Computed values

Within r2SCAN, Pb2HfTiO6 in I4mm is found to have a VB1–VB2 splitting of 0.45 eV. Ba3Zr2TiO9 in P-3m1 was studied in r2SCAN, where its VB1–VB2 splitting equals 0.00 eV. Mg2HfTiN4 in P2/m was studied in r2SCAN, where its VB1–VB2 splitting equals 0.00 eV. Within r2SCAN+rVV10, Sc(ClO4)2(OH)·H2O in P2_1/c is found to have a VB1–VB2 splitting of 0.00 eV. Within r2SCAN, K2Ge(IO3)6 in R-3 is found to have a VB1–VB2 splitting of 0.00 eV. Within r2SCAN, Na2HoMoO4(PO4) in Ibca is found to have a VB1–VB2 splitting of 0.00 eV. Within r2SCAN, barium aluminum tantalate (Ba2AlTaO6) in Fm-3m is found to have a VB1–VB2 splitting of 0.00 eV. Within r2SCAN, Ti2GeO6 in P4_2/mnm is found to have a VB1–VB2 splitting of 0.33 eV. Ba2Sr(PO4)2 in R-3m was studied in r2SCAN, where its VB1–VB2 splitting equals 0.00 eV. Nowotny–Juza lithium zinc arsenide was studied in r2SCAN, where its VB1–VB2 splitting equals 0.00 eV. Within r2SCAN, In2TiO5 in Pnma is found to have a VB1–VB2 splitting of 0.00 eV. Within r2SCAN, RbHgRhF6 in P312 is found to have a VB1–VB2 splitting of 0.00 eV. C8H30N4O12P4 in P-1 was studied in r2SCAN+rVV10, where its VB1–VB2 splitting equals 0.12 eV. Within r2SCAN+rVV10, RbNaGa2Br8 in R-3 is found to have a VB1–VB2 splitting of 0.00 eV. Within r2SCAN, xenotime thulium orthophosphate is found to have a VB1–VB2 splitting of 0.07 eV. BaSrReN3 in P6_3/mmc was studied in r2SCAN, where its VB1–VB2 splitting equals 0.00 eV. Within r2SCAN, YPtF7 in P2_1/c is found to have a VB1–VB2 splitting of 0.00 eV. Ba2NF in P-3m1 was studied in r2SCAN, where its VB1–VB2 splitting equals 0.01 eV. Within r2SCAN, magnesium nitride (Mg3N2) in P6_3/mmc is found to have a VB1–VB2 splitting of 0.00 eV. Within r2SCAN, BaAc2PtO5 in P4/mbm is found to have a VB1–VB2 splitting of 0.00 eV. Within r2SCAN, lead chromate oxide (Pb2CrO5) in C2/m is found to have a VB1–VB2 splitting of 0.25 eV. NaTaSeS in P63mc was studied in r2SCAN, where its VB1–VB2 splitting equals 0.66 eV. Within r2SCAN+rVV10, BiCuPdTe3 in P2_12_12_1 is found to have a VB1–VB2 splitting of 0.00 eV. CuAu-ordered copper aluminum sulfide was studied in r2SCAN, where its VB1–VB2 splitting equals 0.00 eV.